formula & space group & system & functional & remark & result \\
\hline
olivine-type SnMg2S4 & - & Sn(Mg) defect, at (0, 0, 0) on Wyckoff site 4a, growth optimized to form this defect & r²SCAN with HSE06 band edges & further charges may be stable & formation energy at the VBM for charge state +2 -2.36 eV; formation energy at the VBM for charge state +1 -0.83 eV; formation energy at the VBM for charge state 0 0.92 eV \\
Ga2CaO4 & Pna2_1 & Pr(Ca) defect, at (0.11, 0.0, 0) on Wyckoff site 4a, growth optimized to form this defect & r²SCAN with HSE06 band edges & - & formation energy at the VBM for charge state +1 -3.56 eV; formation energy at the VBM for charge state 0 1.27 eV; formation energy at the VBM for charge state -1 6.14 eV \\
ZnCdMg2Se4 & I-42m & Mg(Zn) defect, growth conditions most conducive to defect formation & r²SCAN+rVV10 with HSE06 band edges & - & formation energy at the VBM for charge state +2 0.72 eV; formation energy at the VBM for charge state 0 -0.01 eV \\
AlZn2CuS4 & I-42m & Mg(Cu) defect, growth conditions most conducive to defect formation & r²SCAN with HSE06 band edges & further charges may be stable & formation energy at the VBM for charge state +1 -1.04 eV; formation energy at the VBM for charge state -1 4.94 eV \\
TaGaSrO5 & C2/c & V(Ga) defect, growth conditions most conducive to defect formation & r²SCAN with HSE06 band edges & further charges may be stable & formation energy at the VBM for charge state -3 10.32 eV \\
Al2GaCu3Se6 & C2 & V(Se) defect, 4c site (0.08, 0.12, 0.17), most favorable growth conditions for this defect & r²SCAN with HSE06 band edges & - & formation energy at the VBM for charge state +2 1.50 eV; formation energy at the VBM for charge state +1 2.57 eV; formation energy at the VBM for charge state 0 2.20 eV; formation energy at the VBM for charge state -1 3.58 eV; formation energy at the VBM for charge state -2 5.35 eV \\
β-silver metavanadate & Cm, monoclinic & substitutional Tm impurity at the Ag site, Wyckoff 2a, (x, y, z) = (0.3, 0, 0.91), μ$_{i}$ fixed by the compound's decomposition products & r²SCAN with HSE06 band edges & further charges may be stable & formation energy at the VBM for charge state +2 -1.58 eV; formation energy at the VBM for charge state +1 0.37 eV; formation energy at the VBM for charge state 0 2.48 eV \\
α-Mg3Sb2 & - & Al(Mg) defect, defect at 2d (1/3, 2/3, 0.37), optimal synthesis conditions for its formation & r²SCAN+rVV10 with HSE06 band edges & - & formation energy at the VBM for charge state +1 0.01 eV; formation energy at the VBM for charge state 0 0.63 eV \\
ordered Mg0.25Zn0.75S & P-43m & V(S) defect, growth conditions most conducive to defect formation & r²SCAN with HSE06 band edges & - & formation energy at the VBM for charge state +2 -1.42 eV; formation energy at the VBM for charge state +1 0.67 eV; formation energy at the VBM for charge state 0 2.37 eV; formation energy at the VBM for charge state -1 5.44 eV; formation energy at the VBM for charge state -2 8.89 eV \\
Cs5BiMo4O16 & C2/c & O vacancy, site 8f at 0.0 0.08 0.58, in the growth that favours it most & r²SCAN with HSE06 band edges & further charges may be stable & formation energy at the VBM for charge state +2 -4.33 eV; formation energy at the VBM for charge state +1 -1.30 eV; formation energy at the VBM for charge state 0 2.18 eV \\
Cu$_2$InGaTe$_2$Se$_2$ & C2, monoclinic & substitutional Pr impurity at the In site, growth conditions most conducive to defect formation & r²SCAN+rVV10 with HSE06 band edges & - & formation energy at the VBM for charge state 0 1.50 eV; formation energy at the VBM for charge state -1 2.94 eV; formation energy at the VBM for charge state -2 3.96 eV \\
wakefieldite (VYO4) & - & H(i) defect, growth conditions most conducive to defect formation & r²SCAN with HSE06 band edges & - & formation energy at the VBM for charge state +1 -2.07 eV; formation energy at the VBM for charge state 0 1.44 eV; formation energy at the VBM for charge state -1 6.45 eV \\
TiSrO3 & Imma & V(Sr) defect, growth conditions most conducive to defect formation & r²SCAN with HSE06 band edges & By its imaginary polar vibration the perfect crystal would distort at 0 K, and these numbers are for the undistorted form & formation energy at the VBM for charge state +2 2.68 eV; formation energy at the VBM for charge state 0 3.81 eV; formation energy at the VBM for charge state -2 4.58 eV \\
SnCuEr3S7 & P6_3 & V(Sn) defect, growth conditions most conducive to defect formation & r²SCAN with HSE06 band edges & further charges may be stable & formation energy at the VBM for charge state +2 1.31 eV; formation energy at the VBM for charge state 0 2.88 eV; formation energy at the VBM for charge state -2 5.39 eV; formation energy at the VBM for charge state -3 6.99 eV; formation energy at the VBM for charge state -4 8.92 eV \\
m-ZrO2 & - & Y(Zr) defect, growth conditions most conducive to defect formation & r²SCAN with HSE06 band edges & further charges may be stable & formation energy at the VBM for charge state -1 2.71 eV \\
NdSF & P4/nmm & interstitial H, in the growth that favours it most & r²SCAN with HSE06 band edges & - & formation energy at the VBM for charge state 0 2.21 eV; formation energy at the VBM for charge state -1 4.76 eV \\
PrLiO2 & P2_1/c & Li(i) defect, growth conditions most conducive to defect formation & r²SCAN with HSE06 band edges & further charges may be stable & formation energy at the VBM for charge state +1 -3.23 eV \\
Pt2BaP3 & P2_1/c & C(P) defect, lattice site 4e (0.46, 0.15, 0.17), growth environment where the defect forms most readily & r²SCAN with HSE06 band edges & further charges may be stable & formation energy at the VBM for charge state +1 1.88 eV; formation energy at the VBM for charge state -1 2.57 eV \\
WSb2O6 & P-1 & Te(Sb) defect, most favourable growth environment for this defect, position 2i, (x, y, z) = (0.13, 0.57, 0.67) & r²SCAN with HSE06 band edges & - & formation energy at the VBM for charge state +1 -1.48 eV; formation energy at the VBM for charge state 0 0.95 eV; formation energy at the VBM for charge state -1 4.08 eV \\
YAlO3 & Pnma & Mn on Y's site, in the growth that favours it most & r²SCAN with HSE06 band edges & - & formation energy at the VBM for charge state +1 0.25 eV; formation energy at the VBM for charge state -1 4.18 eV; formation energy at the VBM for charge state -2 11.31 eV \\
VK3O3S & P2_1/m & N(S) defect, growth conditions most conducive to defect formation & r²SCAN with HSE06 band edges & - & formation energy at the VBM for charge state +1 1.89 eV; formation energy at the VBM for charge state 0 2.63 eV; formation energy at the VBM for charge state -1 4.84 eV \\
GaLaSr2O5 & Fmmm & V(La) defect, growth conditions most conducive to defect formation & r²SCAN with HSE06 band edges & - & formation energy at the VBM for charge state +1 3.40 eV; formation energy at the VBM for charge state 0 3.45 eV; formation energy at the VBM for charge state -3 6.26 eV \\
Ca4SiN4 & P21/c & Cr on Ca's site, site 4e at 0.05 0.08 0.38, in the growth that favours it most & r²SCAN with HSE06 band edges & further charges may be stable & formation energy at the VBM for charge state +4 -1.45 eV; formation energy at the VBM for charge state +3 -1.09 eV; formation energy at the VBM for charge state +2 -0.58 eV; formation energy at the VBM for charge state +1 0.51 eV; formation energy at the VBM for charge state 0 2.01 eV \\
LaSeF & P6_3/mmc & Se(F) defect, growth conditions most conducive to defect formation & r²SCAN with HSE06 band edges & - & formation energy at the VBM for charge state +3 -0.22 eV; formation energy at the VBM for charge state +2 0.28 eV; formation energy at the VBM for charge state +1 0.88 eV; formation energy at the VBM for charge state 0 2.56 eV; formation energy at the VBM for charge state -1 3.83 eV \\
RbBaScSi3O9 & P21/c & Ba vacancy, in the growth that favours it most & r²SCAN with HSE06 band edges & further charges may be stable & formation energy at the VBM for charge state -1 4.54 eV; formation energy at the VBM for charge state -2 6.58 eV \\
BaTi2F10 & C2/c & Ga on Ti's site, in the growth that favours it most & r²SCAN with HSE06 band edges & further charges may be stable & formation energy at the VBM for charge state +1 0.14 eV; formation energy at the VBM for charge state 0 1.98 eV; formation energy at the VBM for charge state -1 4.14 eV \\
NiAs-type MgTe & P6_3/mmc & Cu(Mg) defect, growth conditions most conducive to defect formation & r²SCAN+rVV10 with HSE06 band edges & further charges may be stable & formation energy at the VBM for charge state 0 0.97 eV; formation energy at the VBM for charge state -1 1.66 eV \\
Ba2InSbSe5 & Cmc21 & Sb on In's site, in the growth that favours it most & r²SCAN+rVV10 with HSE06 band edges & further charges may be stable; By its imaginary polar vibration the perfect crystal would distort at 0 K, and these numbers are for the undistorted form & formation energy at the VBM for charge state +2 -0.41 eV; formation energy at the VBM for charge state +1 -0.06 eV; formation energy at the VBM for charge state 0 0.39 eV \\
marcasite RuP2 & - & C(P) defect, growth conditions most conducive to defect formation & r²SCAN with HSE06 band edges & further charges may be stable & formation energy at the VBM for charge state +3 3.30 eV; formation energy at the VBM for charge state +2 2.75 eV; formation energy at the VBM for charge state +1 2.33 eV; formation energy at the VBM for charge state -1 3.74 eV \\
Sc2SrS4 & Pnma & Sm(Sr) defect, growth conditions most conducive to defect formation & r²SCAN with HSE06 band edges & - & formation energy at the VBM for charge state +1 -1.92 eV; formation energy at the VBM for charge state 0 0.38 eV \\
DyNaSe2 & R-3m & Na(i) defect, growth conditions most conducive to defect formation & r²SCAN+rVV10 with HSE06 band edges & - & formation energy at the VBM for charge state +1 -1.19 eV; formation energy at the VBM for charge state 0 1.39 eV \\
InCd2AgSe4 & I-42m & Cd(Ag) defect, growth conditions most conducive to defect formation & r²SCAN+rVV10 with HSE06 band edges & - & formation energy at the VBM for charge state +1 -0.72 eV; formation energy at the VBM for charge state 0 0.46 eV \\